Computed values

| Formula | Space group | experiment | Theory | Result |
|---|---|---|---|---|
| CaAlO(BO3) | Ccc2 | - | r2SCAN with spin–orbit coupling | SOC-induced valence-band spin splitting 4 meV; spin splitting ΔCB 0.00 meV |
| spinel Ni2GeO4 | - | bulk modulus 203 GPa | r2SCAN+U | rigidity modulus 91.4 GPa; Young's modulus of elasticity 239 GPa; Poisson's ratio (μ) 0.31; mass density 6.03 g/cm³; K 208 GPa; universal anisotropy index A^U 0.04 |